First-principles data

orthorhombic RuSb (Pnma) | r2SCAN | density 10.00 g/cm³ | energy above the convex hull of competing phases 65 meV per atom | cohesive energy 4.57 eV atom⁻¹ | density of states at the Fermi energy 0.94 per eV per atom